formula & symmetry & method & remark & magnetic moment per formula unit [μB] \\
\hline
tetragonal ZnGaBS4 & I-4, #82 & HSEsol & - & 0.00 \\
tetragonal RuCoPtCu & P4mm, #99 & PBE & doubtful & 0.00 \\